Computed values

Compound  Symmetry  Case  Theory  Result
SrAg3Al2  Cmcm  neutral Ag vacancy (8-fold site), 24-atom cell  HSE06  density of states within about 0.4 eV of the Fermi level 0.340 states/eV per atom
ScHf3Al8  #8  cadmium atom occupying an aluminum lattice site (site 2 of 4), 1 in 24  HISS  density of states within about 0.4 eV of the Fermi level 0.275 states/eV per atom
AuZn2  #225  -  HSEsol  density of states within about 0.4 eV of the Fermi level 0.315 states/eV per atom
YPt6Ga  #123  palladium atom occupying a platinum lattice site (next to 2 Ga, 8 Pt and 2 Y), 1 in 24  HISS  density of states within about 0.4 eV of the Fermi level 0.458 states/eV per atom
CaMgRh2N2  #69  -  PBEsol  density of states within about 0.4 eV of the Fermi level 0.400 states/eV per atom; shear modulus (Hill average) 49.24 GPa; Young's modulus (Hill average) 131.1 GPa; highest zone-centre vibration of the computed cell 897.0 cm⁻¹; energy of mixing from CaRhN and MgRhN in the P42/mmc structure 8.154 meV/atom; Poisson's ratio (Hill average) 0.331
Li2Cu3Ni3  #69  -  HSE06  density of states within about 0.4 eV of the Fermi level 0.363 states/eV per atom; highest zone-centre vibration of the computed cell 441.2 cm⁻¹
Rh6Cu3AlIn2  #12  -  r2SCAN  density of states within about 0.4 eV of the Fermi level 0.885 states/eV per atom; shear modulus (Hill average) 67.61 GPa; Young's modulus (Hill average) 181.7 GPa; Poisson's ratio (Hill average) 0.343; longitudinal speed of sound in a polycrystal 5.207 km/s; transverse speed of sound in a polycrystal 2.543 km/s
Ti3NbC2N2  #6  neutral niobium-on-titanium antisite defect (site 2 of 4), 32-atom cell  OFR2  density of states within about 0.4 eV of the Fermi level 0.360 states/eV per atom
In6GaN2As5  #160  -  r2SCAN  density of states within about 0.4 eV of the Fermi level 0.110 states/eV per atom
Ti4CdC3  #194  -  BEEF-vdW  density of states within about 0.4 eV of the Fermi level 0.418 states/eV per atom
AgAu3Sb4Te4  #8  -  r2SCAN  density of states within about 0.4 eV of the Fermi level 0.255 states/eV per atom; highest zone-centre vibration of the computed cell 179.3 cm⁻¹; energy of mixing from AgSbTe and AuSbTe in the C2/m structure 6.520 meV/atom
Au3Cu2  #12  -  r2SCAN  density of states within about 0.4 eV of the Fermi level 0.274 states/eV per atom